Simulation summary

La3Rh2 (space group #148)
functional: DFT-r2SCAN
elastic constant (C11): 70.1 GPa
elastic constant (C12): 50.3 GPa
elastic constant (C13): 50.0 GPa
elastic constant (C33): 74.7 GPa
elastic constant (C44): 14.0 GPa
elastic constant (C14): 0.4 GPa

Fe2IrO6 (space group #136)
functional: r²SCAN+U
elastic constant (C11): 249 GPa
elastic constant (C12): 186 GPa
elastic constant (C13): 147 GPa
elastic constant (C33): 335 GPa
elastic constant (C44): 103 GPa
elastic constant (C66): 161 GPa

La3B4 (space group #71)
functional: DFT-r2SCAN
elastic constant (C11): 317 GPa
elastic constant (C12): -1.3 GPa
elastic constant (C13): 8.8 GPa
elastic constant (C22): 125 GPa
elastic constant (C23): 37.3 GPa
elastic constant (C33): 84.0 GPa

Fe3O2F4 (space group #5)
functional: r²SCAN+U
elastic constant (C44): 35.2 GPa
elastic constant (C55): 60.3 GPa
elastic constant (C66): 33.7 GPa
elastic constant (C15): 2.6 GPa
elastic constant (C25): 29.3 GPa
elastic constant (C35): 1.4 GPa

C10H12N8S2Zn (space group #15)
functional: r²SCAN+rVV10
elastic constant (C46): 0.8 GPa

Sc2InSe (space group #166)
functional: DFT-r2SCAN
elastic constant (C11): 121 GPa
elastic constant (C12): 34.6 GPa
elastic constant (C13): 61.3 GPa
elastic constant (C33): 118 GPa
elastic constant (C44): 57.0 GPa
elastic constant (C14): 27.4 GPa

Sc2W3Si4 (space group Pnma)
functional: DFT-r2SCAN
elastic constant (C11): 355 GPa
elastic constant (C12): 93.6 GPa
elastic constant (C13): 119 GPa
elastic constant (C22): 358 GPa
elastic constant (C23): 142 GPa
elastic constant (C33): 312 GPa

AuTe2F (space group #8)
functional: r²SCAN+rVV10
elastic constant (C44): 28.4 GPa
elastic constant (C55): 12.8 GPa
elastic constant (C66): 14.7 GPa
elastic constant (C15): -3.1 GPa
elastic constant (C25): 6.2 GPa
elastic constant (C35): -1.9 GPa